First-principles data

Within r2SCAN meta-GGA, PtZn₅ in P-62m, no. 189 is found to have a unit cell volume (Z = 1) of 83.88 Å³. Within SevenNet-0+D3(BJ) (machine-learned potential), WMoP2Br2 in P3m1 (remark: doubtful: it relaxed to a cell whose proportions differ from the given one's by over 8%) is found to have a unit cell volume (6 atoms) of 120.8 Å³.